DFT results

r²SCAN+rVV10 gives SnLa4PTe2 [P2/m] a d_NN(La–P) of 3.07 Å, a d_NN(La–Sn) of 3.15 Å and a d_NN(La–Te) of 3.25 Å.
r²SCAN gives Ni5Nb [F-43m] a closest Ni–Ni contact distance of 2.30 Å and a d_NN(Nb–Ni) of 2.71 Å.
r²SCAN gives Al4In2O9 [P-3c1] a d_NN(Al–O) of 1.88 Å and a d_NN(In–O) of 2.08 Å.
r²SCAN+U predicts that BaNi3(CO3)4 [R32] has a d_NN(C–O) of 1.27 Å, a d_NN(Ni–O) of 2.00 Å and a d_NN(Ba–O) of 2.58 Å.
r²SCAN+rVV10 predicts that SrCaBi3 [Pnna] has a closest Bi–Bi contact distance of 3.16 Å, a d_NN(Ca–Bi) of 3.28 Å and a d_NN(Sr–Bi) of 3.44 Å.
r²SCAN gives YBa2O3F [P4/nmm] a d_NN(Y–O) of 2.18 Å, a d_NN(Ba–O) of 2.50 Å, a d_NN(Y–F) of 2.53 Å and a d_NN(Ba–F) of 2.66 Å.
r²SCAN+rVV10 predicts that SnGaSr2P [P21/m] has a d_NN(Ga–P) of 2.28 Å, a d_NN(Ga–Sn) of 2.66 Å and a d_NN(Sr–P) of 2.94 Å.
r²SCAN predicts that Zr2NiIr [Amm2] has a d_NN(Zr–Ni) of 2.71 Å and a d_NN(Zr–Ir) of 2.73 Å.
r²SCAN gives Ba2Zn3InAl4 [P-4m2] a d_NN(Zn–Al) of 2.67 Å, a d_NN(In–Al) of 2.76 Å and a d_NN(Ba–Al) of 3.46 Å.
r²SCAN predicts that Sc4Co2Ru [R-3m] has a d_NN(Sc–Co) of 2.66 Å and a d_NN(Sc–Ru) of 2.69 Å.
r²SCAN+rVV10 predicts that Rb4UNp3S8 [R-3m] has a d_NN(U–S) of 2.82 Å, a d_NN(Np–S) of 2.84 Å and a d_NN(Rb–S) of 3.32 Å.
r²SCAN gives Mn3GeC [I4/mcm] a d_NN(Mn–C) of 1.95 Å and a d_NN(Mn–Ge) of 2.45 Å.
r²SCAN predicts that Pt3CrY2Si4 [P-4m2] has a d_NN(Pt–Si) of 2.42 Å, a d_NN(Cr–Si) of 2.48 Å and a d_NN(Y–Si) of 3.11 Å.
r²SCAN+rVV10 predicts that Pa2Rb2Te5 [Cmce] has a d_NN(Pa–Te) of 3.13 Å and a d_NN(Rb–Te) of 3.62 Å.
r²SCAN predicts that ZnNi4La2As3 [P-4m2] has a d_NN(Ni–As) of 2.39 Å, a d_NN(Ni–Zn) of 2.40 Å and a d_NN(La–Ni) of 3.15 Å.
r²SCAN+rVV10 gives AgFr2AsS4 [P-1] a d_NN(As–S) of 2.16 Å, a d_NN(Ag–S) of 2.46 Å and a d_NN(Fr–S) of 3.46 Å.